Calculated properties

compound & symmetry & functional & volume of the conventional unit cell (30 atoms) [Å³] & volume per atom [Å³] \\
\hline
beta-tantalum metal & P4$_{2}$/mnm & PBEsol & 540.6 & 18.02 \\